First-principles data

According to DFT-r2SCAN, Cu$_6$Ga$_5$Mg$_2$ in Pm$\bar{3}$ has an elastic stiffness C11 of 183 GPa, an elastic stiffness C12 of 70.8 GPa and an elastic stiffness C44 of 52.0 GPa.
According to DFT-r2SCAN, SrZrSi3O9 in P-6c2 has an elastic stiffness C11 of 170 GPa, an elastic stiffness C12 of 66.1 GPa, an elastic stiffness C13 of 83.2 GPa, an elastic stiffness C33 of 206 GPa and an elastic stiffness C44 of 50.8 GPa.
At the DFT-r2SCAN level, Al$_6$LaNi$_4$ in P$\bar{6}$m2 shows an elastic stiffness C11 of 204 GPa, an elastic stiffness C12 of 91.3 GPa, an elastic stiffness C13 of 82.2 GPa, an elastic stiffness C33 of 215 GPa and an elastic stiffness C44 of 73.4 GPa.
According to r2SCAN+rVV10, AsTe in P$\bar{1}$ has an elastic stiffness C24 of -0.3 GPa, an elastic stiffness C25 of 0.4 GPa, an elastic stiffness C26 of -5.0 GPa, an elastic stiffness C34 of -1.3 GPa, an elastic stiffness C35 of 8.6 GPa and an elastic stiffness C36 of 2.9 GPa.
According to DFT-r2SCAN, K$_2$O$_2$Pd in Immm has an elastic stiffness C44 of 2.0 GPa, an elastic stiffness C55 of 22.1 GPa and an elastic stiffness C66 of 36.5 GPa.
At the DFT-r2SCAN level, Al$_9$Rh$_2$Y in I4$_1$/amd shows an elastic stiffness C11 of 195 GPa, an elastic stiffness C12 of 75.4 GPa, an elastic stiffness C13 of 84.8 GPa, an elastic stiffness C33 of 193 GPa, an elastic stiffness C44 of 43.6 GPa and an elastic stiffness C66 of 54.0 GPa.
According to DFT-r2SCAN, Mn4GaAl3 in Pmmm has an elastic stiffness C11 of 122 GPa, an elastic stiffness C12 of 71.6 GPa, an elastic stiffness C13 of 69.1 GPa, an elastic stiffness C22 of 193 GPa, an elastic stiffness C23 of 52.8 GPa and an elastic stiffness C33 of 194 GPa.
At the r2SCAN+rVV10 level, Ba$_3$LaSe$_4$ in Cmmm shows an elastic stiffness C44 of 17.5 GPa, an elastic stiffness C55 of 51.4 GPa and an elastic stiffness C66 of 17.9 GPa.
According to DFT-r2SCAN, DyFe₄Si₂ in Pnnm, orthorhombic has an elastic stiffness C44 of 59.6 GPa, an elastic stiffness C55 of 117 GPa and an elastic stiffness C66 of 90.5 GPa.
According to DFT-r2SCAN, Y3Pd2Au in P21/m has an elastic stiffness C11 of 129 GPa, an elastic stiffness C12 of 83.1 GPa, an elastic stiffness C13 of 68.2 GPa, an elastic stiffness C22 of 128 GPa, an elastic stiffness C23 of 73.6 GPa and an elastic stiffness C33 of 110 GPa.
At the DFT-r2SCAN level, B$_4$Co$_2$La$_2$Rh$_3$ in Fmmm shows an elastic stiffness C44 of 85.6 GPa, an elastic stiffness C55 of 103 GPa and an elastic stiffness C66 of 95.2 GPa.
At the DFT-r2SCAN level, BaSrAg2In2 in P-3m1 shows an elastic stiffness C11 of 66.9 GPa, an elastic stiffness C12 of 41.3 GPa, an elastic stiffness C13 of 26.4 GPa, an elastic stiffness C33 of 34.0 GPa, an elastic stiffness C44 of 16.8 GPa and an elastic stiffness C14 of 0.6 GPa.